First-principles data

r2SCAN with HSE06 band edges gives a vacancy on the Ti sublattice (V(Ti)) in ordered inverse spinel Mg2TiO4 (remark: further charges may be stable) a transition level above valence band (+1/0) of 1.48 eV, a transition level below conduction band (+1/0) of 3.75 eV, a transition level above valence band (0/-1) of 1.99 eV, a transition level below conduction band (0/-1) of 3.24 eV, a transition level above valence band (-1/-2) of 2.07 eV and a transition level below conduction band (-1/-2) of 3.16 eV.

DD-RSH-CAM predicts that O vacancy in Ba3Ga2O6 (I4/mmm) (site 8g at 0 0.5 0.09) (remark: further charges may be stable; The perfect crystal gains by a distortion that a defect or a carrier set off in another calculation, so it is probably unstable at 0 K, and these numbers are for the undistorted form) has a transition level above valence band (+2/+1) of 3.62 eV, a transition level below conduction band (+2/+1) of 0.07 eV, a transition level above valence band (+1/0) of 3.67 eV and a transition level below conduction band (+1/0) of 0.02 eV.

DD-RSH-CAM predicts that N on the S site (N(S)) in Rb2AgNbS4 (No. 70) (remark: further charges may be stable) has a transition level above valence band (0/-1) of 1.51 eV and a transition level below conduction band (0/-1) of 2.71 eV.

PBE0 predicts that the S–S complex (S(O)–S(O)) in monoclinic Ga2O3 has a transition level above valence band (+2/0) of 2.50 eV.

HSE gives O on the N site (O(N)) in Ba3Sr3Sb2N2 (No. 194) a transition level above valence band (+1/0) of 1.34 eV and a transition level below conduction band (+1/0) of 0.00 eV.

r²SCAN gives F on O's site next to a vacancy of Sc in cubic Sc2O3 (Ia-3) (remark: the host may rearrange around F_O–v_Sc(+1)) a transition level above valence band (+1/-2) of 0.79 eV.

r2SCAN+rVV10 with HSE06 band edges predicts that Ge on the Sb site (Ge(Sb)) in Sr5Al2Sb6 (No. 62) (8d site (0.17, 0.56, 0.17)) (remark: further charges may be stable) has a transition level above valence band (0/-1) of 0.22 eV and a transition level below conduction band (0/-1) of 1.07 eV.

r2SCAN with HSE06 band edges gives N on the O site (N(O)) in Sr2ZnPdO5 (No. 36) (site 4a: 0 0.27 0.03) a transition level above valence band (+1/0) of 0.30 eV, a transition level below conduction band (+1/0) of 1.62 eV, a transition level above valence band (0/-1) of 1.71 eV and a transition level below conduction band (0/-1) of 0.21 eV.